Simulation summary

When TiZrN₂ [P4/mmm] is calculated with DFT-PBE, the cell volume V is 44.37 Å³ and the number of formula units Z is 1.

When Na3Co3Ge4O14 [Cm] is calculated with DFT-r2SCAN, the unit-cell volume is 545.8 Å³ and the number of atoms in the cell is 48.

We ran DFT-r2SCAN on CuRhMnSb [F4̄3m] and found that its conventional cell volume is 244.3 Å³ and its number of atoms in the cell is 16.

We ran DFT-HSE06 on CsSiN [P4/nmm] and found that its cell volume V (Z = 2) is 210.2 Å³.

When MoTiS₂Se₂ [P6̄m2] is calculated with PBE+D3(BJ), the cell volume V is 113.0 Å³ and the number of atoms in the cell is 6.

When LiAg₈ [P3̄m1] is calculated with CHGNet 0.3.0 (machine-learned potential), the cell volume is 159.1 Å³ and the number of formula units Z is 1.

We ran DFT (LDA) on Sb4TeSe3Br4 [P3m1] and found that its cell volume V is 347.8 Å³ and its number of formula units Z is 1.

When Bi2S2ICl [Pmn21] is calculated with r²SCAN+D3(BJ), the unit cell volume is 340.4 Å³, the number of formula units Z is 2 and the volume per atom is 28.37 Å³.

We ran PET-OMAD-S (machine-learned potential) on ZnHgPI [Pmm2] and found that its unit-cell volume (4 atoms) is 111.9 Å³.

When TeSe₂ [P3̄m1] is calculated with r²SCAN+D4, the unit cell volume is 83.01 Å³ and the number of formula units Z is 1.

When SnW₃Ta₂ [P4/nmm] is calculated with DFT-r2SCAN, the conventional cell volume is 219.6 Å³ and the number of atoms in the cell is 12.

We ran SevenNet-l3i5 (machine-learned potential) on Ni₃IrB₂ [C2/m] (remark: doubtful: it relaxed to a cell whose proportions differ from the given one's by over 8%) and found that its cell volume is 251.7 Å³, its number of formula units Z is 4 and its volume per atom is 10.49 Å³.

We ran DFT-PBEsol on MoRu₂VN₄ [P3m1] and found that its cell volume V is 75.11 Å³ and its number of formula units Z is 1.

We ran MACE-MPA-0 (machine-learned potential) on Be3HgTe2S2 [Cmm2] and found that its unit cell volume (Z = 2) is 342.4 Å³ and its volume per atom is 21.40 Å³.

When NiS₂ [P2₁/c] is calculated with r²SCAN+rVV10, the volume of the conventional unit cell is 98.76 Å³ and the number of atoms in the cell is 6.

When GaAs is calculated with PW91, the unit cell volume (8 atoms) is 191.1 Å³.